Computed values

Crystal & Space group & Case & Theory & Hole deformation potential [eV] \\
\hline
Ag2CdSiTe4 & I-42m & temperature: 300, bands: hse06, carriers: holes, doping: 19 & strained cells' levels (r2SCAN, without spin-orbit coupling) & 2.5 \\
beta-FeP$_{4}$ & C2/c & - & strained cells' levels (r2SCAN, without spin-orbit coupling) & 1.1 \\
Cd$_{5}$SeS$_{4}$ & R3m & - & strained cells' levels (r2SCAN, without spin-orbit coupling) & 2.1 \\